According to r2SCAN, tetragonal WCrPt6 [P4/mmm, #123] has a local magnetic moment on W of 0.40 Bohr magnetons and a local magnetic moment on Cr of 3.49 Bohr magnetons.
According to r²SCAN+U, La2NiIrO6 [P21/c] has a local magnetic moment on Ni of 1.66 Bohr magnetons and a local magnetic moment on Ir of -0.41 Bohr magnetons.
According to r²SCAN+rVV10, triclinic Fr3Am2Cl8 [P-1, #2] has a local magnetic moment on Am of 6.14 Bohr magnetons.
At the r2SCAN level, hexagonal Sc3CoRu2Sn3 [P-62m, #189] shows a local magnetic moment on Co of 0.96 Bohr magnetons.
According to r2SCAN, rhombohedral Y3Ni7Pd2 [R-3m, #166] has a local magnetic moment on Pd of 0.04 Bohr magnetons.
At the r2SCAN level, monoclinic Ra2ReF8 [C2/m, #12] shows a local magnetic moment on Re of 1.46 Bohr magnetons.
At the r²SCAN+U+rVV10 level, trigonal Hg3CrSe2F6 [P-3m1, #164] shows a local magnetic moment on Cr of 1.63 Bohr magnetons.
At the r2SCAN level, NiPt3Ag2 [P-3m1] shows a local magnetic moment on Ni of 1.14 Bohr magnetons.
At the r²SCAN+U level, cubic Li2NiGe3O8 [P4332, #212] shows a local magnetic moment on Ni of 1.69 Bohr magnetons.
At the r2SCAN level, NbCoNiRu [Pmmm] shows a local magnetic moment on Nb of -0.24 Bohr magnetons, a local magnetic moment on Co of 1.50 Bohr magnetons, a local magnetic moment on Ni of 0.09 Bohr magnetons and a local magnetic moment on Ru of 0.36 Bohr magnetons.
According to r2SCAN, cubic CaLu2 [Fd-3m, #227] has a local magnetic moment on Ca of 0.06 Bohr magnetons and a local magnetic moment on Lu of 0.15 Bohr magnetons.
According to r2SCAN, tetragonal W8Mn [I4/mmm, #139] has a local magnetic moment on Mn of 2.94 Bohr magnetons.
At the r2SCAN level, orthorhombic Ti3NbSn2 [Cmmm, #65] shows a local magnetic moment on Nb of -0.06 Bohr magnetons.
At the r²SCAN+U+rVV10 level, monoclinic MnSn5Cl12 [C2/m, #12] shows a local magnetic moment on Mn of 4.52 Bohr magnetons.
At the r2SCAN level, cubic Cs2TlRuF6 [Fm-3m, #225] shows a local magnetic moment on Ru of 0.64 Bohr magnetons.
According to r2SCAN, triclinic EuY2Si3O10 [P-1, #2] has a local magnetic moment on Eu of 6.75 Bohr magnetons.
At the r2SCAN level, tetragonal FeNiCu2 [P4mm, #99] shows a local magnetic moment on Fe of 2.96 Bohr magnetons and a local magnetic moment on Ni of 0.66 Bohr magnetons.
According to r2SCAN, orthorhombic Eu3Rh [Pnma, #62] has a local magnetic moment on Rh of -0.30 Bohr magnetons.
At the r2SCAN level, trigonal Cs3GdSb2O6 [P-3m1, #164] shows a local magnetic moment on Gd of 6.87 Bohr magnetons.
According to r2SCAN, Mg2NiPd [P4/mmm] has a local magnetic moment on Ni of 0.40 Bohr magnetons.
According to r²SCAN+rVV10, KNaPaI6 [P-31c] has a local magnetic moment on Pa of 1.04 Bohr magnetons.
At the r²SCAN+U+rVV10 level, cubic Cs4LiMn3Br12 [Im-3m, #229] shows a local magnetic moment on Mn of 4.40 Bohr magnetons.
At the r²SCAN+U level, cubic SrUF6 [Fm-3m, #225] shows a local magnetic moment on U of 1.67 Bohr magnetons.
At the r2SCAN level, tetragonal CrPt5As [P4/mmm, #123] shows a local magnetic moment on Cr of 3.30 Bohr magnetons.
According to r2SCAN, FeAl2 [Cmcm] has a local magnetic moment on Fe of 1.84 Bohr magnetons.
At the r²SCAN+U+rVV10 level, triclinic KNa2TiCl6 [P1, #1] shows a local magnetic moment on Ti of 0.84 Bohr magnetons.
According to r2SCAN, tetragonal NiIr2Pt [I-4m2, #119] has a local magnetic moment on Ni of 0.69 Bohr magnetons and a local magnetic moment on Pt of 0.05 Bohr magnetons.
According to r2SCAN, tetragonal MgFeIr2 [P4/mmm, #123] has a local magnetic moment on Fe of 3.41 Bohr magnetons and a local magnetic moment on Ir of 0.49 Bohr magnetons.
According to r2SCAN, tetragonal Ta5FeRu4 [P4/mmm, #123] has a local magnetic moment on Fe of 1.98 Bohr magnetons.
At the r2SCAN level, monoclinic Sc2HfIn [P21/m, #11] shows a local magnetic moment on Hf of 0.34 Bohr magnetons and a local magnetic moment on In of -0.03 Bohr magnetons.
According to r2SCAN, orthorhombic Pd14AgAu [Amm2, #38] has a local magnetic moment on Au of 0.04 Bohr magnetons.
At the r2SCAN level, hexagonal W2Fe3Co [P63/mmc, #194] shows a local magnetic moment on W of 0.08 Bohr magnetons, a local magnetic moment on Fe of 2.59 Bohr magnetons and a local magnetic moment on Co of 1.81 Bohr magnetons.